Calculated properties

Q: What does DFT (r2SCAN) give for monoclinic Ni₄Ge₃Si (P2₁/m)?
A: The compression modulus is 156 GPa.

Task: estimate the DFT (PBEsol) result for orthorhombic B₃NP₂ (Imm2).
Answer: compression modulus 208 GPa

Task: estimate the DFT (r2SCAN) result for cubic ScCoRhSn (F-43m).
Answer: compression modulus 147 GPa

Task: estimate the DFT (r2SCAN) result for Y3RhPt2In3 (P-62m).
Answer: compression modulus 108 GPa